Computed values

Task: estimate the SevenNet-l3i5 (machine-learned potential) result for La₄O₂Se₃S in Pmc2₁.
Answer: volume of the unit cell (20 atoms) 507.2 Å³

Task: estimate the hybrid DFT (HSE06) result for K3GaO3 in P63/m.
Answer: volume of the unit cell 287.3 Å³ and number of atoms in the cell 14

Q: What does DFT (r2SCAN) give for Ba2MgC6O6N6 in R-3?
A: The volume of the unit cell (hexagonal axes, Z = 3) is 717.6 Å³ and the volume per atom is 11.39 Å³.

Task: estimate the DFT (LDA) result for ZrSnSe4 in C2/m.
Answer: volume of the unit cell (12 atoms) 290.5 Å³

Task: estimate the DFT (r2SCAN) result for Mo3Si2 in P4/mbm.
Answer: volume of the unit cell (Z = 2) 142.3 Å³

Task: estimate the DFT (r2SCAN) result for Heusler Co₂FeSi.
Answer: volume of the unit cell 175.7 Å³ and number of formula units Z 4

Q: What does PBE+D3(BJ) give for CaGeN₂ in I-42d?
A: The volume of the unit cell is 211.8 Å³ and the number of formula units Z is 4.

Q: What does DFT (PBEsol) give for ordered In₀.₂Ga₀.₈Sb in R3m?
A: The volume of the unit cell (hexagonal axes) is 892.0 Å³, the number of atoms in the cell is 30 and the volume per atom is 29.73 Å³.

Task: estimate the DFT (PBE) result for fluorite-type SrCl₂ in Fm-3m.
Answer: volume of the unit cell 348.2 Å³ and number of formula units Z 4

Q: What does rVV10 give for C₁₀H₁₂N₂Te₄ in P-1?
A: The volume of the unit cell is 391.1 Å³ and the number of atoms in the cell is 28.

Q: What does BEEF-vdW give for Sn₂GeC in I-42d?
A: The volume of the unit cell is 363.0 Å³ and the number of atoms in the cell is 16.

Q: What does hybrid DFT (HSE06) give for Rh₅Ge₃ in Pbam?
A: The volume of the unit cell is 223.3 Å³ and the number of atoms in the cell is 16.

Q: What does r²SCAN+U give for CdMn₃Ti₂O₈ in P222₁?
A: The volume of the unit cell is 336.3 Å³ and the number of atoms in the cell is 28.

Q: What does DFT (r2SCAN) give for Rh₂CuB in Cmcm?
A: The volume of the unit cell (Z = 4) is 184.6 Å³.

Q: What does DFT (r2SCAN) give for Mg₂Pd₂Ga₃ in C2/m?
A: The volume of the unit cell (14 atoms) is 237.4 Å³.

Q: What does DFT (r2SCAN) give for Y3Ge3Si2 in P-62m?
A: The volume of the unit cell is 166.8 Å³, the number of atoms in the cell is 8 and the volume per atom is 20.85 Å³.

Task: estimate the DFT (LDA) result for SnWTe₄ in P-6m2.
Answer: volume of the unit cell (6 atoms) 160.5 Å³

Q: What does DFT (r2SCAN) give for Ti2SiN in R3m?
A: The volume of the unit cell (hexagonal axes) is 146.9 Å³ and the number of atoms in the cell is 12.

Q: What does DFT (PBEsol) give for Na3AlF6 in I4/mmm?
A: The volume of the unit cell is 290.1 Å³ and the number of atoms in the cell is 20.

Q: What does DFT (PBE) give for PbCu₂ in I4/mmm?
A: The volume of the unit cell (6 atoms) is 107.7 Å³ and the volume per atom is 17.95 Å³.

Q: What does r²SCAN+rVV10 give for Hg₃Cd₈RuSe₁₂ in P1?
A: The volume of the unit cell (Z = 1) is 678.2 Å³.

Task: estimate the DFT (r2SCAN) result for CsCl-type RbI in Pm-3m.
Answer: volume of the unit cell (2 atoms) 87.12 Å³ and volume per atom 43.56 Å³

Task: estimate the PET-OMat-S (machine-learned potential) result for Y₂InN₃ in Immm.
Answer: volume of the unit cell 170.8 Å³, number of atoms in the cell 12 and volume per atom 14.23 Å³

Task: estimate the DFT (LDA) result for CaAuSb in P6₃/mmc.
Answer: volume of the unit cell (Z = 2) 143.2 Å³